DFT results

Within DFT (r2SCAN), Sr2Ni3 (Cmce) (remark: metallic, and in good metals electrons carry most of the heat) is found to have a Pugh's ratio B/G of 2.29, a longitudinal speed of sound of 4.05 km s⁻¹, a shear wave velocity of 2.13 km s⁻¹, a mean sound velocity v_m of 2.38 km s⁻¹, a T_Debye of 261 K and a minimum lattice contribution to the thermal conductivity of 0.63 W/mK.
Within PBEsol with spin–orbit coupling, W3Mo (P2/m) is found to have a (1/ρ)(dρ/dT) at 300 K of 0.37 % per K, a 77 K resistivity of 0.72 μΩ-cm, a ρ_wire (8 nm, 300 K, best of three axes) of 12 μΩ-cm, a current-weighted carrier mean free path ℓ (300 K) of 16 nm, a τ_Drude (300 K) of 16 fs and an electronic heat conductivity λ_e at 300 K by the Wiedemann–Franz–Lorenz law of 130 W/mK.
Within DFT (r2SCAN), Ba3Ru2OsO9 (R-3m) is found to have a ruthenium electric field gradient (V_zz) of 1.68 ×10²¹ V/m², an EFG asymmetry (Ru) of 0.00, a modulus of the ruthenium nuclear quadrupole coupling e²Qq/h of 18.7 MHz and a highest NQR transition frequency for Ru of 5.62 MHz.
Within DFT (r2SCAN), Cu6TiMoSe8 (P-42m) is found to have a u_rms,∥c(Se, 298 K) of 0.102 Å and an rms displacement of Se perpendicular to c at 298 K of 0.102 Å.
SrCaAu4Al2 (C2/m) was studied in mBEEF, where its density of states within about 0.4 eV of the Fermi energy equals 0.397 states/eV per atom.
Within DFT (r2SCAN), Na4OsN3 (Cc) is found to have a total magnetic moment per atom of 0.00 Bohr magnetons per atom.
ScNi2Al3 (P6/mmm) was studied in DFT (r2SCAN) (remark: metallic, and in good metals electrons carry most of the heat), where its Pugh's ratio B/G equals 1.57, its longitudinal speed of sound equals 7.26 km s⁻¹, its shear wave velocity equals 4.26 km s⁻¹, its mean sound velocity v_m equals 4.72 km s⁻¹, its T_Debye equals 573 K and its minimum lattice contribution to the thermal conductivity equals 1.5 W/mK.
Within r²SCAN+D4, FrLi3Al8Sb4Te8 (I-4m2) is found to have a modulus of elasticity in shear of 19 GPa and a Young's modulus of 48 GPa.
Within WC, Sc2TiN3 (Cmmm) is found to have a density of states within about 0.4 eV of the Fermi energy of 0.219 states/eV per atom.
BeMg2SeTe2 (Imm2) was studied in DFT (PBEsol), where its volume per atom equals 26.9 Å^3/atom.
Within hybrid DFT (HSE06), a random mixed crystal of Cu2ZnSn0.125Ge0.875S4 (I-4) is found to have a theoretical E_gap with SO coupling of 1.80 eV and a theoretical bowing parameter b of the energy gap of 0.24 eV.
The (010) surface of Ba4MgSi2N6 (Fddd) (ending in N over Ba4MgSi2N4, from the bulk band edges) was studied in hybrid DFT (HSE06), where its E_vac − E_CBM equals 0.58 eV.
SnSi6C3Ge4 (Cm) (-1.5% uniaxial strain along [100]) was studied in DFT (PBEsol), where its volume per atom equals 16.1 Å^3/atom.
the BaO(001)–Pd(111) interface was studied in r²SCAN+rVV10 with HSE06 band edges, where its Schottky barrier Φ_n equals 1.95 eV.
Within DFT (r2SCAN), ordered Sr0.5Ca0.5Ge2 (F-43m) is found to have a heat of formation of -0.37 eV/atom.
Neutral interstitial Fe in langasite Ba3Fe3Si2TaO14 (46-atom cell) was studied in DFT (r2SCAN) (remark: not the ground state), where its total spin moment m_s of the cell equals 32 μB and its max. atomic spin moment m_s equals 3.883 μB.
Within DFT (r2SCAN), MgZr2Ni9 (P4/mmm) is found to have a reflectance at 450 nm of 61 %, a reflectance at 550 nm of 62 %, a reflectance at 633 nm of 67 % and a reflectance at 650 nm of 67 %.
amorphous Ge27S56Te17 was studied in r²SCAN with HSE06's shift (remark: a learned potential made the glass; this method failed a lab check: Tauc gap, between like materials), where its theoretical optical gap E_opt from Tauc extrapolation equals 1.47 eV.
Within DFT (PBEsol), a (100)-oriented slab of Ca2MgPt2 (about 9 Å thick, with Sr for the outermost Ca) is found to have a nearest-neighbor distance averaged over all atoms of 2.710 Å, a separation of the outermost nuclei along the surface normal of 7.031 Å and a nearest-neighbor distance between a substituted site and the rest of the film of 2.909 Å.
Sr2Ag6Ga3 (R-3c) was studied in DFT (r2SCAN), where its gallium electric field gradient (V_zz) equals -3.34 ×10²¹ V/m², its EFG asymmetry (Ga) equals 0.62, its modulus of the gallium nuclear quadrupole coupling e²Qq/h equals 13.8 MHz and its highest NQR transition frequency for Ga equals 7.32 MHz.
Within hybrid DFT (HSE06), a F–F defect pair (F(O)–F(O)) in ZnO is found to have a pair binding energy (positive = bound) for F(O)⁺ + F(O)⁺ -> (F(O)-F(O))²⁺ of -0.49 eV.
A (001)-oriented surface of monoclinic MnSO3·3H2O (top layer half a plane of H, then half a plane of H and O, from the bulk band edges) was studied in r²SCAN+U+rVV10, where its E_vac − E_VBM equals 5.59 eV.
Within r²SCAN+rVV10, SrLaAgTe2Se (Cmcm) is found to have an elastic stiffness constant C11 of 80.4 GPa, an elastic stiffness constant C12 of 31.7 GPa, an elastic stiffness constant C13 of 25.4 GPa, an elastic stiffness constant C22 of 68.3 GPa, an elastic stiffness constant C23 of 29.1 GPa and an elastic stiffness constant C33 of 76.5 GPa.
SbBSe (R-3m) was studied in rVV10, where its volume per atom equals 19.8 Å^3/atom.
ScInWO6 (P-31c) was studied in MACE-MPA-0+D3(BJ) (machine-learned potential), where its minimum optical phonon frequency ω_min at the Γ point (imaginary modes negative) equals 95.51 cm⁻¹.
Ta2CoSi2 (P4/mbm) was studied in PET-OMat-S (machine-learned potential), where its heat of formation equals -0.50 eV/atom.
L12 CrPt3 (+1.5% biaxial strain in the (001) plane, other dimensions held) was studied in DFT (r2SCAN), where its density of states within about 0.2 eV of the Fermi energy equals 1.317 states/eV per atom, its spin polarization around the Fermi energy equals 49.61 %, its max. atomic spin moment m_s equals 3.260 μB, its E_strain equals 10.31 meV atom⁻¹ and its direction-averaged in-plane stress σ_ip (positive for tension) equals 7.102 GPa. As measured, unstrained CrPt3 (Pm-3m) has an ordered moment of 2.22 μB (for Cr, 300 K, ordered alloy).
TaMnCoAl (F-43m) (at 4.5 GPa) was studied in evGW0@r²SCAN, where its theoretical energy gap equals 0.26 eV.
3R-MoS2 (R3m) was studied in r²SCAN and r²SCAN+rVV10 (remark: signs depend on the cell's orientation), where its electronic term of the EO tensor element r33 equals 1.40 pm/V, its electronic term of the EO tensor element r22 equals 0.05 pm/V, its electronic term of the EO tensor element r51 equals 0.14 pm/V and its electronic term of the EO tensor element r13 equals 0.06 pm/V.
Within DFT (r2SCAN), Sc6Ge2SbTe3 (C2/m) is found to have an imaginary dielectric function ε_2 (interband only) at 3 eV of 12 and an imaginary dielectric function ε_2 (interband only) at 5 eV of 7.8.
Within r²SCAN+rVV10, Ba2InGaSe5 (Cmc21) is found to have a mean Bader basin volume V_Bader of Ba of 26.6 Å3, a mean Bader basin volume V_Bader of In of 18.0 Å3, a mean Bader basin volume V_Bader of Ga of 14.7 Å3 and a mean Bader basin volume V_Bader of Se of 34.1 Å3.
Cs2LiRhBr6 (P-3m1) was studied in r²SCAN+rVV10 shifted to the HSE06 gap, where its energy at which direct absorption first reaches 1 per micrometre equals 3.11 eV, its theoretical excess of the optical onset over the energy gap equals 0.20 eV, its energy at which direct absorption first reaches 10 per micrometre equals 3.85 eV, its direct absorption coefficient at 589 nm equals 0.00 per μm and its maximum theoretical PV efficiency for a 0.5-micrometer-thick absorber (direct absorption only) equals 3.5 %.